Crystal  Space group  Case  Theory  Remark  Result
HfZrO4  Pc, No. 7  Al(Zr)-Ga(Hf) complex, compositionally ordered alloy  HSE06  the host may rearrange around Al_Zr–Ga_Hf(+1); the host may rearrange around Al_Zr(+1); the host may rearrange around Ga_Hf(+1)  association energy (positive means attraction) for Fermi level at the host's own trapped hole's level 1.14 eV
cassiterite (SnO2)  -  Ta(Sn)-Zn(Sn) complex  HSE06  -  association energy (positive means attraction) for EF at midgap 1.38 eV; association energy (positive means attraction) for EF at the CBM 1.39 eV; association energy (positive means attraction) for neutral pair from neutral constituents 2.91 eV
4H-SiC  -  Ga(Si)-O(C) complex  HSE06  -  association energy (positive means attraction) for Ga(Si)⁻ + O(C)²⁺ -> (Ga(Si)-O(C))⁺ 1.85 eV; association energy (positive means attraction) for Ga(Si)⁻ + O(C)⁺ -> (Ga(Si)-O(C))⁰ 1.19 eV; association energy (positive means attraction) for Ga(Si)⁻ + O(C)⁰ -> (Ga(Si)-O(C))⁻ 0.58 eV
wurtzite ZnO  P63mc, No. 186  Sn(Zn)-V(Zn) complex  HSE06  -  association energy (positive means attraction) for Sn(Zn)²⁺ + V(Zn)⁰ -> (Sn(Zn)-V(Zn))²⁺ 0.91 eV; association energy (positive means attraction) for Sn(Zn)²⁺ + V(Zn)⁻ -> (Sn(Zn)-V(Zn))⁺ 1.59 eV; association energy (positive means attraction) for Sn(Zn)²⁺ + V(Zn)²⁻ -> (Sn(Zn)-V(Zn))⁰ 2.21 eV
α-Al2O3  -  Mg(Al)-Ti(Al) complex  PBE0  -  association energy (positive means attraction) for Mg(Al)⁰ + Ti(Al)⁺ -> (Mg(Al)-Ti(Al))⁺ 0.20 eV; association energy (positive means attraction) for Mg(Al)⁻ + Ti(Al)⁺ -> (Mg(Al)-Ti(Al))⁰ 0.57 eV; association energy (positive means attraction) for Mg(Al)⁻ + Ti(Al)⁰ -> (Mg(Al)-Ti(Al))⁻ 0.10 eV; association energy (positive means attraction) for Mg(Al)⁻ + Ti(Al)⁻ -> (Mg(Al)-Ti(Al))²⁻ -0.46 eV
α-quartz GeO2  P3121  Hf on Ge's site next to Y on Ge's site  HSE06  the host may rearrange around Hf_Ge–Y_Ge(+1); a lower state of Hf_Ge–Y_Ge(+1) may be missing; Y_Ge can rearrange into a lower defect; the host may rearrange around Y_Ge(+1)  association energy (positive means attraction) for Hf(Ge)⁰ + Y(Ge)⁺ -> (Hf(Ge)-Y(Ge))⁺ 0.39 eV
α-quartz SiO2  -  Mg(Si)-K(i) complex  HSE06  the host may rearrange around Mg_Si(0)  association energy (positive means attraction) for neutral pair from neutral constituents 7.16 eV
diamond cubic Si  Fd-3m  Pd on Si's site next to interstitial H  HSE06  -  association energy (positive means attraction) for Pd(Si)⁰ + H(i)⁺ -> (Pd(Si)-H(i))⁺ 1.23 eV; association energy (positive means attraction) for Pd(Si)⁻ + H(i)⁺ -> (Pd(Si)-H(i))⁰ 1.64 eV; association energy (positive means attraction) for Pd(Si)⁰ + H(i)⁻ -> (Pd(Si)-H(i))⁻ 1.58 eV
zinc-blende GaAs  F-43m  Sn on Ga's site next to Zn on Ga's site  HSE06  -  association energy (positive means attraction) for EF at the VBM 0.29 eV; association energy (positive means attraction) for EF at midgap 0.29 eV; association energy (positive means attraction) for EF at the CBM 0.29 eV; association energy (positive means attraction) for neutral pair from neutral constituents 1.64 eV
monoclinic HfO2  P21/c  La on Hf's site next to W on Hf's site  r²SCAN  -  association energy (positive means attraction) for La(Hf)⁰ + W(Hf)²⁺ -> (La(Hf)-W(Hf))²⁺ 0.36 eV; association energy (positive means attraction) for La(Hf)⁻ + W(Hf)²⁺ -> (La(Hf)-W(Hf))⁺ 0.69 eV; association energy (positive means attraction) for La(Hf)⁻ + W(Hf)⁺ -> (La(Hf)-W(Hf))⁰ 0.41 eV; association energy (positive means attraction) for La(Hf)⁻ + W(Hf)⁰ -> (La(Hf)-W(Hf))⁻ 0.16 eV; association energy (positive means attraction) for La(Hf)⁻ + W(Hf)⁻ -> (La(Hf)-W(Hf))²⁻ 0.04 eV
zinc-blende ZnSe  -  V(Zn)-H(i) complex  r²SCAN  the host may rearrange around v_Zn–H_i(+1)  association energy (positive means attraction) for V(Zn)⁰ + H(i)⁺ -> (V(Zn)-H(i))⁺ 0.84 eV
hexagonal La2O3  P-3m1, No. 164  Ge(La)-H(i) complex  r²SCAN  the host may rearrange around Ge_La–H_i(-2)  association energy (positive means attraction) for Ge(La)⁻ + H(i)⁻ -> (Ge(La)-H(i))²⁻ 0.21 eV
cubic In2O3  -  F(O)-Si(In) complex  r²SCAN  -  association energy (positive means attraction) for F(O)⁺ + Si(In)⁺ -> (F(O)-Si(In))²⁺ 0.13 eV